According to r²SCAN+rVV10, monoclinic C₄H₂Ag₂O₄ [P2₁/c] has a shear modulus of 14.3 GPa, a Young's modulus of 38.1 GPa, a Poisson ratio of 0.33, a density of 4.26 g/cm³, a hydrostatic bulk modulus of 36.9 GPa and a universal anisotropy index of 0.42. At the r2SCAN level, orthorhombic Tc₂W₂H₃ [Pbam] shows a shear modulus of 186 GPa and a Young's modulus of 465 GPa. At the r²SCAN+rVV10 level, trigonal In₄AsSe [P3̄m1] shows a shear modulus of 26 GPa and a Young's modulus of 65 GPa. According to r2SCAN, V4GaAsN2 [P-6m2] has a shear modulus of 96.7 GPa, a Young's modulus of 240 GPa, a Poisson ratio of 0.24, a density of 6.60 g/cm³, a hydrostatic bulk modulus of 153 GPa and a universal anisotropy index of 0.13. According to r2SCAN, monoclinic Au₄Ba₇P [Cm] has a shear modulus of 9 GPa and a Young's modulus of 23 GPa. According to r2SCAN, orthorhombic InLiF₄ [Pbcn] has a shear modulus of 37.3 GPa, a Young's modulus of 95.7 GPa, a Poisson ratio of 0.28, a density of 4.75 g/cm³, a hydrostatic bulk modulus of 72.5 GPa and a universal anisotropy index of 0.59. At the r²SCAN+rVV10 level, Cd4BeTe5 [I-4] shows a shear modulus of 17 GPa and a Young's modulus of 46 GPa. At the r2SCAN level, hexagonal SnMn₃Ge₂ [P6/mmm] shows a shear modulus of 54 GPa. According to r2SCAN, orthorhombic pentacopper silicide [Cmmm] has a shear modulus of 51.0 GPa, a Young's modulus of 139 GPa, a Poisson ratio of 0.36, a density of 8.29 g/cm³, a hydrostatic bulk modulus of 165 GPa and a universal anisotropy index of 4.1. Experiment gives Cu5Si (cubic, P4332) a density of 7.9 g/cm³. At the r2SCAN level, tetragonal Pd₅Ti₃ [P4/mmm] shows a shear modulus of 48.5 GPa, a Young's modulus of 133 GPa, a Poisson ratio of 0.37, a density of 9.13 g/cm³, a hydrostatic bulk modulus of 177 GPa and a universal anisotropy index of 3.1. At the r2SCAN level, orthorhombic zirconium oxydifluoride [Pnna] shows a shear modulus of 10.7 GPa, a Young's modulus of 28.7 GPa, a Poisson ratio of 0.34, a density of 3.36 g/cm³, a hydrostatic bulk modulus of 24.7 GPa and a universal anisotropy index of 1.7. At the r²SCAN+rVV10 level, rhombohedral ScY₂LaS₆ [R3] shows a shear modulus of 25.3 GPa, a Young's modulus of 67.9 GPa, a Poisson ratio of 0.34, a density of 3.68 g/cm³, a hydrostatic bulk modulus of 71.3 GPa and a universal anisotropy index of 0.28. At the r2SCAN level, rhombohedral AlCo₂Fe₂ [R3̄m] shows a shear modulus of 106 GPa, a Young's modulus of 266 GPa, a Poisson ratio of 0.25, a density of 7.34 g/cm³, a hydrostatic bulk modulus of 175 GPa and a universal anisotropy index of 0.94. According to r²SCAN+U, trigonal V₂FeAg₂RbO₈ [P3̄] has a shear modulus of 35.1 GPa, a Young's modulus of 93.9 GPa, a Poisson ratio of 0.34, a density of 5.07 g/cm³, a hydrostatic bulk modulus of 92.8 GPa and a universal anisotropy index of 0.38. According to r²SCAN+rVV10, triclinic C₂₀H₈CoN₆S₈ [P1̄] has a shear modulus of 5.6 GPa, a Young's modulus of 14.6 GPa, a Poisson ratio of 0.31, a density of 1.86 g/cm³, a hydrostatic bulk modulus of 11.6 GPa and a universal anisotropy index of 4.7. At the r2SCAN level, trigonal Ga₂Ni₂ScY [P3̄m1] shows a shear modulus of 43.6 GPa, a Young's modulus of 115 GPa, a Poisson ratio of 0.32, a density of 6.35 g/cm³, a hydrostatic bulk modulus of 100 GPa and a universal anisotropy index of 0.28. At the r2SCAN level, hexagonal Ta₁₂P₇ [P6̄] shows a shear modulus of 116 GPa, a Young's modulus of 298 GPa, a Poisson ratio of 0.29, a density of 13.5 g/cm³, a hydrostatic bulk modulus of 232 GPa and a universal anisotropy index of 0.23. At the r2SCAN level, monoclinic InNiCa [C2/m] shows a shear modulus of 26.6 GPa, a Young's modulus of 68.3 GPa, a Poisson ratio of 0.28, a density of 5.41 g/cm³, a hydrostatic bulk modulus of 51.5 GPa and a universal anisotropy index of 1.5. At the r²SCAN+rVV10 level, tetragonal Al₄CdSb₄S [I4̄] shows a shear modulus of 28 GPa and a Young's modulus of 72 GPa. According to r²SCAN+rVV10, monoclinic Se₂S [C2] has a shear modulus of 10.1 GPa, a Young's modulus of 25.8 GPa, a Poisson ratio of 0.27, a density of 4.04 g/cm³, a hydrostatic bulk modulus of 13.3 GPa and a universal anisotropy index of 9.1. According to r2SCAN, trigonal RhNaSe₂ [P3̄m1] has a shear modulus of 33.9 GPa, a Young's modulus of 86.0 GPa, a Poisson ratio of 0.27, a density of 5.77 g/cm³, a hydrostatic bulk modulus of 59.5 GPa and a universal anisotropy index of 0.36. At the r2SCAN level, Nb15Rh [Pm-3m] shows a shear modulus of 47.6 GPa, a Young's modulus of 132 GPa, a Poisson ratio of 0.38, a density of 8.79 g/cm³, a hydrostatic bulk modulus of 183 GPa and a universal anisotropy index of 0.76. At the r²SCAN+U level, tavorite-type LVPF shows a shear modulus of 54.5 GPa, a Young's modulus of 136 GPa, a Poisson ratio of 0.24, a density of 3.27 g/cm³, a hydrostatic bulk modulus of 85.6 GPa and a universal anisotropy index of 0.68. According to r²SCAN+U, Ca2BiMnO6 [Cmc21] has a shear modulus of 32.8 GPa, a Young's modulus of 85.4 GPa, a Poisson ratio of 0.30, a density of 5.04 g/cm³, a hydrostatic bulk modulus of 67.0 GPa and a universal anisotropy index of 1.3. At the r²SCAN+rVV10 level, hexagonal PdLaSb [P6₃mc] shows a shear modulus of 36.6 GPa, a Young's modulus of 96.1 GPa, a Poisson ratio of 0.31, a density of 8.09 g/cm³, a hydrostatic bulk modulus of 80.8 GPa and a universal anisotropy index of 0.32. At the r2SCAN level, monoclinic Fe₂Y₂CP₂ [C2/m] shows a shear modulus of 68.6 GPa, a Young's modulus of 167 GPa, a Poisson ratio of 0.21, a density of 5.62 g/cm³, a hydrostatic bulk modulus of 89.3 GPa and a universal anisotropy index of 1.1. According to r2SCAN, cubic rubidium trifluorozincate has a shear modulus of 41 GPa and a Young's modulus of 106 GPa. According to r²SCAN+rVV10, orthorhombic GaGe₃Sb [Imma] has a shear modulus of 40 GPa and a Young's modulus of 98 GPa. At the r²SCAN+rVV10 level, tetragonal Au₂KCs₃Br₂ [P4/mmm] shows a shear modulus of 11 GPa and a Young's modulus of 28 GPa. At the r2SCAN level, orthorhombic Ga₃CuSr₂ [Fmmm] shows a shear modulus of 27.2 GPa, a Young's modulus of 68.3 GPa, a Poisson ratio of 0.26, a density of 5.02 g/cm³, a hydrostatic bulk modulus of 44.6 GPa and a universal anisotropy index of 0.51. According to r²SCAN+rVV10, orthorhombic CuBiTe₂ [Pnma] has a shear modulus of 19.0 GPa, a Young's modulus of 49.5 GPa, a Poisson ratio of 0.30, a density of 7.38 g/cm³, a hydrostatic bulk modulus of 41.3 GPa and a universal anisotropy index of 0.36. At the r2SCAN level, tetragonal AlWTi₂ [P4/mmm] shows a shear modulus of 79.6 GPa, a Young's modulus of 203 GPa, a Poisson ratio of 0.28, a density of 7.90 g/cm³, a hydrostatic bulk modulus of 152 GPa and a universal anisotropy index of 0.17.